Simulation summary

Ag5SbS4 in C2/m by SOGGA -> unit-cell volume 377.2 Å³, number of formula units Z 2, volume per atom 18.86 Å³
Mg3Rh3PtBi in R-3m by r2SCAN -> unit-cell volume (hexagonal axes, 24 atoms) 382.3 Å³
Zr3ScIn2Al2 in I4mm by r2SCAN -> unit-cell volume 329.0 Å³, number of formula units Z 2
IrZn in P6_3/mmc by PBEsol -> unit-cell volume (4 atoms) 67.17 Å³